Calculated properties

When LiGdHfO4 (P2/c, #13) is calculated with r2SCAN, the cell volume (Z = 2) is 172.3 Å³ and the volume per atom is 12.31 Å³.
When LaCu3O4 (Pm-3n, #223) is calculated with r2SCAN, the cell volume (Z = 2) is 189.8 Å³ and the volume per atom is 11.86 Å³.
When Li2HfF6 (P312, #149) is calculated with r2SCAN, the cell volume is 101.3 Å³, the number of formula units Z is 1 and the volume per atom is 11.25 Å³.
When MnCuBe2 (Fm-3m) is calculated with r2SCAN, the cell volume is 162.7 Å³ and the number of formula units Z is 4.
When Hf6Fe23 (Fm-3m, #225) is calculated with r2SCAN, the cell volume (Z = 4) is 1579 Å³ and the volume per atom is 13.61 Å³.
When Sn2Ge2TeSe3 (Cm) is calculated with r2SCAN, the cell volume is 431.7 Å³ and the number of formula units Z is 2.
We ran PBE on B2 AlRu and found that its cell volume (2 atoms) is 27.09 Å³.
We ran r²SCAN+U on MnSn(PO4)2 (C2/m, #12) and found that its cell volume (24 atoms) is 288.2 Å³ and its volume per atom is 12.01 Å³.
We ran vdW-DF3-opt2 on Hg(NH2)Br (Pmma, #51) and found that its cell volume (Z = 2) is 165.0 Å³.
When Rb2FeO4 (Pnma, #62) is calculated with r2SCAN, the cell volume is 510.2 Å³ and the number of atoms in the cell is 28.
We ran PBE on fcc Nb and found that its cell volume (4 atoms) is 74.89 Å³.
We ran TM on AuSnAs (C2, #5) (remark: doubtful: it relaxed to a cell whose proportions differ from the given one's by over 8%) and found that its cell volume is 280.8 Å³, its number of formula units Z is 4 and its volume per atom is 23.40 Å³.
We ran PET-OMat-S+D3(BJ) (machine-learned potential) on ZnCl2 (Pnnm, #58) and found that its cell volume is 124.1 Å³ and its number of atoms in the cell is 6.
We ran r2SCAN on Ti2Fe2Ir2AlGa (P-4m2) and found that its cell volume is 105.5 Å³ and its number of formula units Z is 1.
We ran PBEsol on ZrTa6Nb2 (P-3m1, #164) and found that its cell volume (Z = 1) is 162.2 Å³ and its volume per atom is 18.02 Å³.
We ran MACE-MPA-0 (machine-learned potential) on Fe5SiGe2 (I4/mmm, #139) and found that its cell volume (Z = 2) is 184.6 Å³.